Simulation summary

formula  space group  case  functional  remark  result
MnNiIr2  I-4m2, no. 119  -  DFT (r2SCAN)  -  asymmetry parameter η of the Mn EFG tensor 0.00; principal component of the electric field gradient at the nickel site -0.10 ×10²¹ V/m²; asymmetry parameter η of the Ni EFG tensor 0.00
Ba2In5Ge3  P-4m2, no. 115  -  DFT (r2SCAN)  -  perceptual lightness L* 83; CIE 1976 a* coordinate 0.00; CIELAB b* 0.00; CIELAB chroma C* 0.00
BaScIn2O6  R-3  -  DFT (r2SCAN)  -  formation enthalpy -2.26 eV per atom
Mg6AgIn2  C2/m, no. 12  -  DFT (r2SCAN)  -  ħω_p 6.70 eV; root-mean-square Fermi velocity 10.1 ×10⁵ m/s; ρ_0 × λ 11.8 ×10⁻¹⁶ Ω m²; ω_p,min 6.27 eV; plasma frequency along the direction where it is highest 6.95 eV; ρ × λ (best axis) 11.2 ×10⁻¹⁶ Ω m²
Sr2NiRh3Ga4  P-4m2, no. 115  -  DFT (r2SCAN)  -  volume-normalized absorption cross section of a small nanosphere in water (400–700 nm) 21 μm²/μm³; volume-normalized absorption cross section of a small nanosphere in water (700–1350 nm) 4.7 μm²/μm³
Hf2FePtSb2  I-42d, no. 122  +2.4% biaxial strain in the (001) plane, other dimensions held  hybrid DFT (HSE06)  -  m_e* 0.85 mₑ
potassium zinc fluoride (100) on a strontium hafnate (010) substrate  -  -  r2SCAN+rVV10  -  work of separation W_sep 2.33 J m⁻²; shortest film–substrate distance 1.92 Å; interfacial dipole 1.36 eV
amorphous tantalum titanium zirconium yttrium oxide (Ta0.31Ti0.27Zr0.27Y0.15O2.08)  -  -  r2SCAN with HSE06's shift  a learned potential made the glass  calculated Tauc bandgap E_g 4.30 eV; refractive index at a wavelength of 633 nm 2.177
Pt2Sn3  P63/mmc  -  DFT (r2SCAN)  -  spectral width of the hyperbolic regime 0.00 eV; mean imaginary part of the interband dielectric function from 800 to 2500 nm 32
amorphous Sc0.7Zr0.3O1.65 on GaN  -  -  dielectric-dependent PBE0  a learned potential made the glass  calculated gate dielectric bandgap 5.825 eV
Y3Cu4Ge4  Immm, no. 71  -  DFT (r2SCAN)  -  cell volume per atom 18.1 Å3/atom
ZrSnSe2  R-3m  -  r2SCAN+rVV10  -  principal component of the electric field gradient at the zirconium site -4.63 ×10²¹ V/m²; asymmetry parameter η of the Zr EFG tensor 0.00; abs(C_Q) for Zr 19.7 MHz; highest Zr NQR frequency 5.91 MHz; principal component of the electric field gradient at the tin site 13.9 ×10²¹ V/m²; asymmetry parameter η of the Sn EFG tensor 0.00
Fe13O14  R-3, no. 148  -  r2SCAN+U  -  μ_0M_s 0.17 T; spin polarisation at the Fermi level 100 %
Y4Pt3Cu  Pm  -  DFT (r2SCAN)  -  Y 4d orbital occupancy per atom 2.0; mean energy of the filled yttrium 4d states measured from the Fermi level -2.52 eV; Pt 5d orbital occupancy per atom 9.0; mean energy of the filled platinum 5d states measured from the Fermi level -3.52 eV; Cu 3d orbital occupancy per atom 9.7; mean energy of the filled copper 3d states measured from the Fermi level -3.15 eV
elpasolite Rb2KFeF6(100) surface  -  F termination above 2 Rb, from the bulk band edges  hybrid DFT (HSE06)  -  surface ionization potential 7.63 eV
Pt8In2P  P4/mmm  -  DFT (r2SCAN)  -  imaginary part of the dielectric constant due to interband transitions at 0.5 eV 31; imaginary part of the dielectric constant due to interband transitions at 0.75 eV 39; imaginary part of the dielectric constant due to interband transitions at 1 eV 36; imaginary part of the dielectric constant due to interband transitions at 1.25 eV 32; imaginary part of the dielectric constant due to interband transitions at 1.5 eV 47; imaginary part of the dielectric constant due to interband transitions at 2 eV 32
Mg3Y2Sc  P4/mmm, no. 123  -  PET-OMAD-S (machine-learned potential)  -  isotropic shear modulus μ (Hill approximation) 22.08 GPa; Young's modulus E in the Hill approximation 56.47 GPa; elastic stiffness c11 53.20 GPa; elastic stiffness c12 36.86 GPa; elastic stiffness c13 37.49 GPa; elastic stiffness c33 53.01 GPa
MnSO4·5H2O  P-1, no. 2  -  r2SCAN+U+rVV10 shifted to the HSE06 gap  -  index of refraction at 589 nm for light polarized 6° from the c-axis 1.53; 589 nm refractive index along an indicatrix axis inclined at 16° to b 1.54; refractive index at 589 nm nearly normal to the bc plane 1.54
Ti4AlBi2  I4/mcm, no. 140  -  DFT (r2SCAN)  -  N(E_F) with SOC 0.53 per eV per atom
Ca5Pd4  Pnma, no. 62  -  DFT (r2SCAN)  -  DOS(E_F) 0.36 per eV per atom
CuN2F2  C2/m  -  r2SCAN+rVV10  -  a-axis hole effective mass 4.2 mₑ; b-axis hole effective mass 18 mₑ
Rb2CaThO4  P2/m, no. 10  +1.2% biaxial strain in the (010) plane  HISS  -  calculated VBM–CBM gap 5.25 eV
NiPt2Ge3  C2/m, no. 12  -  DFT (r2SCAN)  -  ρλ product along the least favorable axis 17.7 ×10⁻¹⁶ Ω m²
SrLaZn2  P4/mmm  -  DFT (r2SCAN)  -  single-crystal elastic constant C11 61.7 GPa; single-crystal elastic constant C12 26.8 GPa; single-crystal elastic constant C13 21.8 GPa; single-crystal elastic constant C33 68.1 GPa; single-crystal elastic constant C44 24.5 GPa; single-crystal elastic constant C66 29.6 GPa